Computed values

Crystal & Symmetry & Method & Result \\
\hline
Al2SnOCl6 & P21/c & r2SCAN+rVV10 & mean Bader basin volume (Al) 4.2 Å³; mean Bader basin volume (Sn) 24.3 Å³; mean Bader basin volume (O) 17.7 Å³; mean Bader basin volume (Cl) 34.3 Å³ \\
Ti2PdPt & Cmmm & r2SCAN & mean Bader basin volume (Ti) 10.2 Å³; mean Bader basin volume (Pd) 19.2 Å³; mean Bader basin volume (Pt) 21.9 Å³ \\